Calculated properties

Crystal & Space group & Theory & Density of states N(E) averaged over approximately EF ± 0.2 eV [states/eV per atom] \\
\hline
monoclinic TaMoCr2C2 & Pm & rMS-RPBEl & 0.749 \\